compound, symmetry, functional, remark, result
NdCu4Au, F-43m, r²SCAN, 4f levels left out, ΔE_hull 3 meV/atom; density of states at the Fermi level 0.40 per eV per atom; band-structure Sommerfeld coefficient γ_band 5.64 mJ/(mol K²); mass density 10.74 g/cm3; SOC-corrected formation energy -0.299 eV/atom
magnesium nickel germanide (MgNiGe₂), Cmcm, r²SCAN, -, ΔE_hull 85 meV/atom; cohesive energy per atom 3.72 eV/atom; density of states at the Fermi level 0.31 per eV per atom; band-structure Sommerfeld coefficient γ_band 2.92 mJ/(mol K²); mass density 6.07 g/cm3
barium antimonide (BaSb), P6̄m2, GGA-PBEsol, -, entropy at 298.15 K 99.26 J/(mol K)
yttrium platinum copper silicide (YPtCuSi₂), P4/nmm, r²SCAN, -, ΔE_hull 11 meV/atom; cohesive energy per atom 5.51 eV/atom; density of states at the Fermi level 0.29 per eV per atom; band-structure Sommerfeld coefficient γ_band 3.45 mJ/(mol K²); mass density 8.10 g/cm3; SOC-corrected formation energy -0.900 eV/atom